1. Rb$_2$NiTiS$_4$ in P-1: r2SCAN+rVV10 calculated band gap 1.15 eV